Simulation summary

When a B_Si center in orthorhombic Ca₂Si is calculated with r2SCAN with HSE06 band edges, the no-phonon line energy for hole trapping by the defect in charge state -1 is 0.41 eV, the relaxation energy E_rel (hole capture, initial charge -1) is 0.17 eV, the mean phonon energy E_ph for capture of a hole by the -1 charge state is 24 meV, the lower-bound estimate of the Huang–Rhys parameter S for hole trapping in charge state -1 is 7.0, the classical NMP hole-capture barrier (initial charge state -1) is 0.09 eV and the peak photon energy emitted if hole capture by the -1 charge state is radiative is 0.25 eV. We ran r2SCAN with HSE06 band edges on La on Ba's site in BaGeSi3O9 (P-6c2) (remark: further charges may be stable) and found that its no-phonon line energy for hole trapping by the defect in charge state -1 is 4.87 eV, its relaxation energy E_rel (hole capture, initial charge -1) is 2.21 eV, its mean phonon energy E_ph for capture of a hole by the -1 charge state is 53 meV, its classical NMP hole-capture barrier (initial charge state -1) is 0.80 eV, its peak photon energy emitted if hole capture by the -1 charge state is radiative is 2.66 eV and its PL band width W(300 K) for hole capture by the -1 state is 0.92 eV.